First-principles data

DFT (r2SCAN) predicts that Al substituting for Zn (5-fold site) in Sr2PtZn3Ga4 [C222, no. 21] (1 of 9 replaced) has a substitutional energy of 0.05 eV. OFR2 predicts that Sb substituting for Co in TaCo2Al [Fm-3m, no. 225] (1 of 16 replaced) (remark: doubtful: it includes the strain energy of another functional's geometry) has a substitutional energy of 4.17 eV. r2SCAN+D3(BJ) predicts that Cd substituting for Pd in TiPdAu6 [C2/m] (1 in 4) (remark: doubtful: it includes the strain energy of another functional's geometry) has a substitutional energy of -0.26 eV. r2SCAN+SOC predicts that P substituting for N (site 4 of 4) in VW4CN4 [P3m1] (1 in 16) (remark: doubtful: it includes the strain energy of another functional's geometry) has a substitutional energy of 1.44 eV. TM gives Hg substituting for Al in NiCu5Al2 [Fddd, no. 70] (1 of 8 replaced) (remark: doubtful: it includes the strain energy of another functional's geometry) a substitutional energy of 1.52 eV. DFT (PBEsol) predicts that Li substituting for Zn in Pt2PdZn4 [I4/mmm] (1 in 16) has a substitutional energy of -0.23 eV. DFT (r2SCAN) predicts that W substituting for Sc (12-fold site) in Sc5Pd4Si6 [C2/m, no. 12] (1 of 10 replaced) has a substitutional energy of 3.10 eV. hybrid DFT (HSE06) predicts that Zn substituting for Mg in Mg2Sc6CO [Fm-3m, no. 225] (1 of 6 replaced) has a substitutional energy of -0.74 eV. DFT-LDA predicts that Ti substituting for Sc in ScInN2 [Pmc21] (1 in 8) (remark: doubtful: it includes the strain energy of another functional's geometry) has a substitutional energy of 1.00 eV. DFT (r2SCAN) gives P substituting for C (site 1 of 4) in Hf5ZrC4N2 [P3m1, no. 156] (1 of 16 replaced) a substitutional energy of 1.79 eV. hybrid DFT (HSE06) gives Mn substituting for vanadium in VTa4NbC6 [P3m1, no. 156] (1 of 4 replaced) (remark: doubtful) a substitutional energy of 1.76 eV. MACE-MPA-0 (machine-learned potential) gives Bi substituting for Se in SnSe [I4/mmm, no. 139] (1 of 18 replaced) a substitutional energy of 1.41 eV. optB88-vdW predicts that Zr substituting for Nb (site 1 of 3) in Nb3V2C2N3 [P3m1, no. 156] (1 of 12 replaced) (remark: doubtful: it includes the strain energy of another functional's geometry) has a substitutional energy of 0.31 eV. DFT (r2SCAN) gives As substituting for S (2-fold site) in Au5BiS4 [P-1, no. 2] (1 of 12 replaced) a substitutional energy of 0.82 eV. DFT-LDA gives Pb substituting for Li in LiCdPSe4 [I-4, no. 82] (1 of 5 replaced) (remark: doubtful: it includes the strain energy of another functional's geometry) a substitutional energy of 2.84 eV. MS1 predicts that Fe substituting for In (next to 2 P and 2 Sb) in In4P3Sb [Pmm2, no. 25] (1 of 16 replaced) (remark: doubtful: it includes the strain energy of another functional's geometry) has a substitutional energy of 1.01 eV. hybrid DFT (HSE06) gives Ga substituting for Zn in Y4Ag3Zn [P4/mmm, no. 123] (1 of 4 replaced) a substitutional energy of -0.61 eV. DFT (r2SCAN) predicts that vanadium substituting for Nb in NbMo7 [P4/mmm, no. 123] (1 of 4 replaced) has a substitutional energy of -0.02 eV. TM gives P substituting for S (next to 2 Co, 1 Cr and 1 Mg) in MgCoCrS4 [Imma, no. 74] (1 of 16 replaced) (remark: doubtful: it includes the strain energy of another functional's geometry) a substitutional energy of 1.82 eV. SCAN+rVV10 predicts that I substituting for S in Sc4InS2 [P21/m, no. 11] (1 of 8 replaced) (remark: doubtful: it includes the strain energy of another functional's geometry) has a substitutional energy of 3.68 eV. N12 gives Au substituting for Zn (site 1 of 2) in ZnAs2 [P21/c] (1 in 16) (remark: doubtful: it includes the strain energy of another functional's geometry) a substitutional energy of 0.86 eV. hybrid DFT (HSE06) gives Pb substituting for Sn (next to 2 Ge and 2 Sn) in SnGe3 [P-1, no. 2] (1 of 8 replaced) (remark: doubtful: it includes the strain energy of another functional's geometry) a substitutional energy of 0.56 eV. DFT (PBEsol) predicts that Cd substituting for Pd in TaPd [P4/nmm] (1 in 16) has a substitutional energy of 1.56 eV. DFT (r2SCAN) gives Hf substituting for Ti (7-fold site) in Ti5Te4 [I4/m, no. 87] (1 of 15 replaced) a substitutional energy of 0.19 eV.